DFT results

We ran r2SCAN on BaAuSi (space group P-6m2, No. 187) and found that its unit-cell volume (3 atoms) is 81.54 Å³ and its volume per atom is 27.18 Å³.
We ran r2SCAN on anhydrous magnesium sulfate (space group I-4, No. 82) and found that its unit-cell volume is 203.6 Å³ and its number of atoms in the cell is 12.
When ordered In0.25Ga0.5Al0.25Sb (space group Aem2, No. 39) is calculated with r2SCAN, the unit-cell volume (32 atoms) is 976.3 Å³.
We ran PBE+D3(BJ) on ordered InTe0.5Se0.5 (space group Cm, No. 8) and found that its unit-cell volume (24 atoms) is 777.5 Å³.
We ran PBE on GeSi2O6 (space group C222, No. 21) and found that its unit-cell volume (Z = 2) is 272.0 Å³.
We ran PBEsol on BaSrPI (space group R3m, No. 160) and found that its unit-cell volume (hexagonal axes, Z = 3) is 435.0 Å³.
We ran r2SCAN-L on TaMoAsP (space group Imm2, No. 44) and found that its unit-cell volume is 128.6 Å³ and its number of formula units Z is 2.
When K2NiSb2 (space group Cmcm) is calculated with r2SCAN, the unit-cell volume is 624.6 Å³, the number of formula units Z is 4 and the volume per atom is 31.23 Å³.
We ran MACE-MPA-0 (machine-learned potential) on TiMoN2 (space group Pmma, No. 51) and found that its unit-cell volume (Z = 2) is 79.64 Å³.
When In2AgAu3Sn3 (space group P3m1, No. 156) is calculated with HSE06, the unit-cell volume (9 atoms) is 213.2 Å³.
When Mg4Al3 (space group C2/m) is calculated with r2SCAN, the unit-cell volume is 272.6 Å³ and the number of atoms in the cell is 14.
We ran r2SCAN+D3(BJ) on Ba3Lu2S6 (space group I4/mmm) and found that its unit-cell volume is 635.5 Å³ and its number of formula units Z is 2.
We ran SevenNet-l3i5 (machine-learned potential) on BaSbAs (space group P3m1, No. 156) (remark: doubtful) and found that its unit-cell volume is 100.4 Å³, its number of atoms in the cell is 3 and its volume per atom is 33.46 Å³.
When ordered In0.5Ga0.5Sb0.75As0.25 (space group P3m1, No. 156) is calculated with r2SCAN+D4, the unit-cell volume (8 atoms) is 240.8 Å³.
When InGaAl4As6 (space group Cm) is calculated with PET-OMAD-S (machine-learned potential), the unit-cell volume (Z = 2) is 568.7 Å³.
When AgZn2InTe4 (space group I-42m, No. 121) is calculated with r2SCAN+rVV10, the unit-cell volume (16 atoms) is 490.7 Å³.
When SiAsSe (space group P-1, No. 2) is calculated with r2SCAN+rVV10, the unit-cell volume (Z = 2) is 150.3 Å³ and the volume per atom is 25.05 Å³.
We ran PBEsol on Ge5SSe4 (space group R-3m, No. 166) and found that its unit-cell volume (hexagonal axes) is 629.9 Å³ and its number of formula units Z is 3.
We ran rev-vdW-DF2 on Ta2SnS2Se4 (space group P3m1, No. 156) and found that its unit-cell volume is 206.9 Å³ and its number of formula units Z is 1.
When Ge3C (space group R-3m, No. 166) is calculated with PBEsol, the unit-cell volume (hexagonal axes) is 412.3 Å³ and the number of atoms in the cell is 24.
When Ta3Sb4 (space group C2/m) is calculated with r2SCAN+rVV10, the unit-cell volume is 1511 Å³, the number of formula units Z is 10 and the volume per atom is 21.58 Å³.
We ran r2SCAN on Th5Pb3Ge (space group P6_3/mcm, No. 193) and found that its unit-cell volume (Z = 2) is 538.4 Å³.
We ran r2SCAN on PdBe2 (space group Fddd, No. 70) and found that its unit-cell volume is 247.0 Å³ and its number of formula units Z is 8.
We ran HSEsol on Sr2Ni2In5Sn (space group C2, No. 5) and found that its unit-cell volume is 470.8 Å³ and its number of atoms in the cell is 20.
When LaMgHg (space group P-62m, No. 189) is calculated with r2SCAN+rVV10, the unit-cell volume (9 atoms) is 240.5 Å³ and the volume per atom is 26.72 Å³.
When Rb2Pd(NO2)2Cl2 (space group Cmce, No. 64) is calculated with HSE06, the unit-cell volume is 963.6 Å³ and the number of formula units Z is 4.
When t-elemental selenium is calculated with PBEsol (remark: doubtful: it relaxed to a cell whose proportions differ from the given one's by over 8%), the unit-cell volume (3 atoms) is 72.20 Å³.
When GaAl6P6Sb (space group R3m, No. 160) is calculated with PBEsol, the unit-cell volume (hexagonal axes) is 903.5 Å³ and the number of atoms in the cell is 42.
We ran r2SCAN on SnTe (space group P63/mmc) and found that its unit-cell volume (4 atoms) is 131.9 Å³.
We ran PBEsol on BaCaSn2O6 (space group Imm2) and found that its unit-cell volume is 266.5 Å³ and its number of formula units Z is 2.
We ran PBEsol on C3Si5 (space group Pmm2) and found that its unit-cell volume is 102.3 Å³ and its number of formula units Z is 1.
When VPd5 (space group Cmmm) is calculated with r2SCAN, the unit-cell volume (Z = 2) is 175.9 Å³.